Simulation summary

Task: estimate the HSE03 result for the Zn-Ru compound Zn$_3$Ru [P6$_3$/mmc].
Answer: conventional cell volume 109.7 Å³ and number of formula units Z 2

Q: What does MACE-MPA-0 (machine-learned potential) give for PdAgCuO$_4$ (palladium silver copper oxide) [Imma]?
A: The conventional cell volume is 347.5 Å³ and the number of atoms in the cell is 28.

Task: estimate the DFT-r2SCAN result for CdMn$_3$S$_4$ (cadmium manganese sulfide) [I$\bar{4}$2m].
Answer: conventional cell volume (Z = 2) 357.4 Å³

Task: estimate the DFT-PBEsol result for Mn$_4$Co$_8$SiGe$_3$ [Pm$\bar{3}$m].
Answer: conventional cell volume 178.4 Å³ and number of formula units Z 1

Q: What does SevenNet-0+D3(BJ) (machine-learned potential) give for Hg$_7$Se$_6$Te [R3m]?
A: The conventional cell volume (hexagonal axes, 42 atoms) is 1275 Å³.

Q: What does DFT-HSE06 give for the Pt-Cu compound PtCu$_3$ [C2/m]?
A: The conventional cell volume is 103.1 Å³ and the number of atoms in the cell is 8.

Q: What does revPBE+D3 give for ZrGeTe$_4$ [Cmc2$_1$]?
A: The conventional cell volume is 654.7 Å³ and the number of formula units Z is 4.

Task: estimate the revTPSS result for ordered In$_{0.5}$Al$_{0.5}$S$_{0.5}$Te$_{0.5}$ [C2].
Answer: conventional cell volume (16 atoms) 434.5 Å³

Task: estimate the DFT-PBEsol result for In3NAsSb [P3m1].
Answer: conventional cell volume (Z = 2) 304.6 Å³

Q: What does DFT-PBE give for Cs$_4$Na$_2$Se$_3$ (cesium sodium selenide) [C2/m]?
A: The conventional cell volume is 784.4 Å³ and the number of atoms in the cell is 18.

Q: What does DFT-r2SCAN give for the Ru-Al compound RuAl$_3$ [R$\bar{3}$m]?
A: The conventional cell volume (hexagonal axes, 12 atoms) is 180.4 Å³.

Q: What does SevenNet-l3i5 (machine-learned potential) give for KSnF3 [Pm-3m]?
A: The conventional cell volume is 104.3 Å³ and the number of formula units Z is 1.

Q: What does HISS give for the Sc-Mn-Rh-Pt compound ScMnRhPt [F$\bar{4}$3m]?
A: The conventional cell volume is 255.3 Å³, the number of atoms in the cell is 16 and the volume per atom is 15.95 Å³.

Q: What does DFT-r2SCAN give for the Pt-Mg-In compound Pt$_4$Mg$_3$In$_5$ [P$\bar{4}$3m]?
A: The conventional cell volume (Z = 1) is 255.0 Å³.

Q: What does DFT-HSE06 give for the Pd-Ag compound Pd$_2$Ag$_3$ [C2/m]?
A: The conventional cell volume (Z = 2) is 164.7 Å³.

Task: estimate the DFT-r2SCAN result for Mg2NiNb2O8 [C2/c].
Answer: conventional cell volume 565.8 Å³ and number of formula units Z 4

Task: estimate the DFT-PBEsol result for the Co-Ga-Sn compound Co$_2$GaSn$_3$ [Fmm2].
Answer: conventional cell volume (24 atoms) 401.9 Å³

Task: estimate the r2SCAN+rVV10 result for IrTe2 [C2/m].
Answer: conventional cell volume (Z = 6) 430.0 Å³

Q: What does PET-OMat-S (machine-learned potential) give for Ti$_2$CoPtSi$_2$ (titanium cobalt platinum silicide) [R3m]?
A: The conventional cell volume (hexagonal axes) is 290.3 Å³ and the number of formula units Z is 3.

Q: What does MACE-MPA-0 (machine-learned potential) give for SiSn [Pmma]?
A: The conventional cell volume is 108.9 Å³ and the number of formula units Z is 2.

Task: estimate the DFT-r2SCAN result for Sr$_3$Y$_2$Ge$_3$O$_{12}$ [Ia$\bar{3}$d].
Answer: conventional cell volume (Z = 8) 2254 Å³

Q: What does DFT-PBE give for WNbCN [Pmm2]?
A: The conventional cell volume is 86.33 Å³ and the number of atoms in the cell is 8.

Q: What does r2SCAN+U give for Zn$_4$FeAlO$_7$ (zinc iron aluminum oxide) [P2/m]?
A: The conventional cell volume (Z = 2) is 440.4 Å³.

Task: estimate the DFT-r2SCAN result for bcc Fe [Im-3m].
Answer: conventional cell volume (2 atoms) 23.55 Å³

Task: estimate the SCAN result for Tl [P6$_3$/mmc].
Answer: conventional cell volume 59.14 Å³ and number of atoms in the cell 2

Task: estimate the DFT-PBE result for Ga$_4$NP$_2$As [R3m].
Answer: conventional cell volume (hexagonal axes, Z = 3) 471.9 Å³

Task: estimate the r2SCAN+rVV10 result for Sn$_2$SiO$_4$ [R$\bar{3}$].
Answer: conventional cell volume (hexagonal axes) 2134 Å³ and number of atoms in the cell 126

Task: estimate the SCAN result for LiScNiSi [F-43m].
Answer: conventional cell volume (Z = 4) 209.6 Å³

Task: estimate the rev-vdW-DF2 result for Ta$_2$WVO$_8$ (tantalum tungsten vanadium oxide) [P3m1] (remark: doubtful).
Answer: conventional cell volume (12 atoms) 140.9 Å³ and volume per atom 11.74 Å³

Q: What does DFT-r2SCAN give for RuPd$_4$PtSi$_3$ (ruthenium palladium platinum silicide) [Amm2]?
A: The conventional cell volume is 256.4 Å³ and the number of atoms in the cell is 18.

Task: estimate the AM05 result for the Co-Ag-Al compound Co$_2$AgAl$_3$ [P4/mmm].
Answer: conventional cell volume (Z = 1) 76.73 Å³

Task: estimate the DFT-PBEsol result for SnHfGeSiO$_8$ [Imm2].
Answer: conventional cell volume 250.6 Å³ and number of formula units Z 2